Computed values

r2SCAN+rVV10 run on half-Heusler ScNiBi finished: κ_lat along the a axis at room temperature from the phonon Boltzmann equation in r2SCAN = 12.04 W/m·K, r2SCAN lattice thermal conductivity κL in the b direction at room temperature from the phonon Boltzmann equation = 12.04 W/m·K, κph ∥ c (300 K, BTE, r2SCAN) = 12.04 W/m·K, phonon mean free path at 50% cumulative lattice thermal conductivity at room temperature (BTE, r2SCAN) = 73.1 nm, isotropic average of the lattice thermal conductivity tensor at room temperature without isotopic disorder (phonon Boltzmann equation, r2SCAN meta-GGA) = 12.15 W/m·K, 4-phonon to total scattering rate ratio for heat-carrying modes (phonon BTE, r2SCAN, 300 K) = 5.2 %
r2SCAN+rVV10 run on LaGaGeH [P3m1] (remark: without scattering by electrons; metallic, and in good metals electrons carry most of the heat; the lattice part leaves out scattering by electrons, so may be too high) finished: κ_lat along the a axis at room temperature from the phonon Boltzmann equation in r2SCAN = 3.41 W/m·K, r2SCAN lattice thermal conductivity κL in the b direction at room temperature from the phonon Boltzmann equation = 3.41 W/m·K, κph ∥ c (300 K, BTE, r2SCAN) = 2.12 W/m·K, isotropic average of the lattice thermal conductivity tensor at room temperature without isotopic disorder (phonon Boltzmann equation, r2SCAN meta-GGA) = 3.00 W/m·K, lattice thermal conductivity along the most conductive direction at room temperature (BTE, r2SCAN) = 3.41 W/m·K
r2SCAN+rVV10 run on Al2PbTe [I-42d] finished: κ_lat along the a axis at room temperature from the phonon Boltzmann equation in r2SCAN = 8.40 W/m·K, r2SCAN lattice thermal conductivity κL in the b direction at room temperature from the phonon Boltzmann equation = 8.40 W/m·K, κph ∥ c (300 K, BTE, r2SCAN) = 7.01 W/m·K, phonon mean free path at 50% cumulative lattice thermal conductivity at room temperature (BTE, r2SCAN) = 223.7 nm, isotropic average of the lattice thermal conductivity tensor at room temperature without isotopic disorder (phonon Boltzmann equation, r2SCAN meta-GGA) = 8.03 W/m·K, 4-phonon to total scattering rate ratio for heat-carrying modes (phonon BTE, r2SCAN, 300 K) = 14.0 %
r²SCAN run on ilmenite-type NaNbO3 finished: κ_lat along the a axis at room temperature from the phonon Boltzmann equation in r2SCAN = 6.13 W/m·K, r2SCAN lattice thermal conductivity κL in the b direction at room temperature from the phonon Boltzmann equation = 6.13 W/m·K, κph ∥ c (300 K, BTE, r2SCAN) = 2.90 W/m·K, phonon mean free path at 50% cumulative lattice thermal conductivity at room temperature (BTE, r2SCAN) = 22.8 nm, isotropic average of the lattice thermal conductivity tensor at room temperature without isotopic disorder (phonon Boltzmann equation, r2SCAN meta-GGA) = 5.05 W/m·K, 4-phonon to total scattering rate ratio for heat-carrying modes (phonon BTE, r2SCAN, 300 K) = 7.0 %